When LiBe2AlO4 (R-3m) is calculated with r2SCAN, the total magnetic moment is 0.00 μB/formula unit.
We ran r2SCAN on orthorhombic Li3Mg6N20NaW10 (Pmm2, No. 25) and found that its total magnetic moment per formula unit is 0.00 μB.
We ran r2SCAN on monoclinic Ge5Rh3 (P21/c, No. 14) and found that its total magnetic moment is 0.00 μB/formula unit.
We ran r2SCAN on tetragonal IrMnPb2Y2 (P-4m2, No. 115) (remark: another spin order may be lower) and found that its net magnetic moment is 4.14 μB/formula unit.
When orthorhombic BaCuScSe3 (Cmcm, No. 63) is calculated with r²SCAN+rVV10, the total spin moment per formula unit is 0.00 μB.
When rhombohedral Cu2La3 (R-3, No. 148) is calculated with r2SCAN (remark: the magnetic order is undecided), the total spin moment is 0.67 μB/formula unit.
We ran r2SCAN on cubic PuRu2 (Fd-3m, No. 227) and found that its magnetic moment per formula unit is 3.37 μB.
We ran r2SCAN on triclinic Cr2PoTe2 (P-1, No. 2) and found that its total magnetic moment per formula unit is 6.09 μB.
When tetragonal La2O2Pt (I4/mmm, No. 139) is calculated with HSE06, the magnetic moment is 0.00 μB per formula unit.
We ran PBE+U on CoVCrO4 (Imma) (remark: another spin order may be lower) and found that its total spin moment is 2.00 μB per formula unit.
When cubic BrNZr (P213, No. 198) is calculated with r²SCAN+rVV10, the total magnetic moment is 0.00 μB per formula unit.
When tetragonal Co2Ge2Mg (I4/mmm, No. 139) is calculated with r2SCAN, the net magnetic moment is 0.00 μB/formula unit.
When cubic IrOsScZr (F-43m, No. 216) is calculated with r2SCAN, the net magnetic moment is 0.00 μB per formula unit.
We ran PBEsol on Ag2WO4 (Fd-3m) and found that its magnetic moment is 0.00 μB/formula unit.
We ran r2SCAN on cubic ClCs4O12 (Im-3, No. 204) and found that its magnetic moment is 3.00 μB per formula unit.
When monoclinic Co2Pd5Pt (Pm, No. 6) is calculated with r2SCAN (remark: another spin order may be lower), the magnetic moment per formula unit is 6.03 μB.